Computed values

Formula	Space group	Functional	Work of adhesion to Cu(001) by r2SCAN [J/m²]	Energy of the interface with Cu(001) by r2SCAN [J/m²]	Wetting ratio with Cu(001) by r2SCAN
Zr3Ga5	Cmcm	r²SCAN	2.43	0.86	0.697